Computed values

Crystal	Space group	Case	Method	Result
MgAs2 (magnesium arsenide)	I4_122	O on the As site (OAs)	r²SCAN with HSE06 band edges	emission width at 300 K (electron capture at charge 0) 0.29 eV
Ac3Ga5SnO14 (actinium gallium tin oxide)	P321	-	DFT (r2SCAN)	energy above hull 0.0 meV/atom; cohesive energy 5.61 eV/atom; density 7.09 g/cm³; formation energy with spin-orbit coupling -2.660 eV/atom
delafossite CuInO2	-	neutral missing In atom (VIn), In-rich	DFT (r2SCAN)	unrelaxed formation energy 7.53 eV
CsTcHCl6	Cm	-	r²SCAN+rVV10	field gradient Vzz (Cs) 2.35 ×10²¹ V/m²; field gradient's asymmetry (Cs) 0.26; quadrupole coupling size (Cs) 0.195 MHz; highest NQR line (Cs) 0.042 MHz; field gradient Vzz (Tc) 9.88 ×10²¹ V/m²; field gradient's asymmetry (Tc) 0.03
orthorhombic-I HfO2	-	Sc on the Hf site (ScHf)	r²SCAN with HSE06 band edges	unpaired electrons (charge +1) 0.00; unpaired electrons (charge 0) 1; unpaired electrons (charge -1) 0.00
Ba4CoRe2O12 (barium cobalt rhenium oxide)	R-3m	at 600 K	r²SCAN+U	lattice thermal conductivity 1.8 W/(m K); isotopically pure lattice thermal conductivity 1.8 W/(m K); lattice thermal conductivity in 100 nm grains 1.6 W/(m K); lattice thermal diffusivity 0.64 mm²/s; isochoric heat capacity 2.81 MJ/(m³ K); heat capacity weighted anharmonic linewidth percent of frequency 4.9
Zn2Cr7Se3S6	P-31m	(0001) surface	DFT (r2SCAN)	surface energy 0.8 J/m2
La2YNi2B2N3 (100) surface	I4/mmm	5.5 Å film	r²SCAN+rVV10	surface energy 2.0 J/m2